We ran r2SCAN, quasi-harmonic to first order, at constant pressure, with the electrons' part, if any on tetragonal Zr3GeO8 (I-42m, No. 121) and found that its r2SCAN-calculated heat capacity Cp at 300 K is 222 J/(mol K).

When LaFe2P2 (I4/mmm) is calculated with r2SCAN, quasi-harmonic to first order, at constant pressure, with the electrons' part, if any, the r2SCAN-calculated heat capacity Cp at 300 K is 115.5 J/(mol K).

We ran r2SCAN, quasi-harmonic to first order, at constant pressure, with the electrons' part, if any on Al2SiO5 (Pnnm) and found that its r2SCAN-calculated heat capacity Cp at 300 K is 124.0 J/(mol K). Experiment gives it a heat capacity of 122.7 J/(mol K) (andalusite, single crystal, 298 K).

When La2Ga2Sn3 (C2/m) is calculated with r2SCAN, quasi-harmonic to first order, at constant pressure, with the electrons' part, if any, the r2SCAN-calculated heat capacity Cp at 300 K is 176.4 J/(mol K).

We ran r2SCAN, quasi-harmonic to first order, at constant pressure, with the electrons' part, if any on zinc-blende GeSi (F-43m) and found that its r2SCAN-calculated heat capacity Cp at 300 K is 43.0 J/(mol K).

When trigonal Co4FeTa (P3m1, No. 156) is calculated with r2SCAN, quasi-harmonic to first order, at constant pressure, with the electrons' part, if any, the r2SCAN-calculated heat capacity Cp at 300 K is 142.8 J/(mol K).

We ran r2SCAN, quasi-harmonic to first order, at constant pressure, with the electrons' part, if any on tetragonal Nb4N5 (I4/m, No. 87) and found that its r2SCAN-calculated heat capacity Cp at 300 K is 171.9 J/(mol K).

We ran r2SCAN, quasi-harmonic to first order, at constant pressure, with the electrons' part, if any on GaTi3N2 (P63/mmc) and found that its r2SCAN-calculated heat capacity Cp at 300 K is 121.8 J/(mol K).

When hexagonal GaScS3 (P61, No. 169) is calculated with r2SCAN, quasi-harmonic to first order, at constant pressure, with the electrons' part, if any, the r2SCAN-calculated heat capacity Cp at 300 K is 111.5 J/(mol K).

When orthorhombic MoTiB2 (Amm2, No. 38) is calculated with r2SCAN, quasi-harmonic to first order, at constant pressure, with the electrons' part, if any, the r2SCAN-calculated heat capacity Cp at 300 K is 70.8 J/(mol K).

When orthorhombic Zn2Ni (Immm, No. 71) is calculated with r2SCAN, quasi-harmonic to first order, at constant pressure, with the electrons' part, if any, the r2SCAN-calculated heat capacity Cp at 300 K is 74.1 J/(mol K).

When rutile HfO2 is calculated with r2SCAN, quasi-harmonic to first order, at constant pressure, with the electrons' part, if any, the r2SCAN-calculated heat capacity Cp at 300 K is 58.2 J/(mol K). When HfO2 (phase not stated) is measured, the heat capacity is 60.3 J/(mol K) (298 K).

When orthorhombic BiSrK (Pnma, No. 62) is calculated with r2SCAN, quasi-harmonic to first order, at constant pressure, with the electrons' part, if any, the r2SCAN-calculated heat capacity Cp at 300 K is 75.3 J/(mol K).

When trigonal Al3ScSe6 (P-31c, No. 163) is calculated with r2SCAN, quasi-harmonic to first order, at constant pressure, with the electrons' part, if any, the r2SCAN-calculated heat capacity Cp at 300 K is 228 J/(mol K).

We ran r2SCAN+rVV10, quasi-harmonic to first order, at constant pressure, with the electrons' part, if any on SnSe3 (P21/m) and found that its r2SCAN-calculated heat capacity Cp at 300 K is 99.2 J/(mol K).

We ran r2SCAN+rVV10, quasi-harmonic to first order, at constant pressure, with the electrons' part, if any on Ba2CdTe3 (Pnma) and found that its r2SCAN-calculated heat capacity Cp at 300 K is 150.6 J/(mol K).